Simulation summary

When LiSrAlF6 in P-31c is calculated with r2SCAN, the volume of the unit cell is 228.2 Å³ and the number of atoms in the cell is 18.